Calculated properties

formula & symmetry & theory & zero-frequency electronic refractive index & optical dielectric constant & refractive index at 589 nm & birefringence in the long-wavelength limit & birefringence value (Δn) at λ = 589 nm & Abbe number (ν$_d$) \\
\hline
Cu(NH$_3$)$_2$CO$_3$ & P2$_1$/c & r2SCAN+rVV10 shifted to the HSE06 gap & 1.65 & 2.74 & 1.68 & 0.164 & 0.182 & 37 \\